(2$\bar{1}$$\bar{1}$4)-oriented FeTi$_3$S$_6$ surface (P$\bar{3}$1c, No. 163) by DFT-r2SCAN → surface energy σ 0.6 J m-2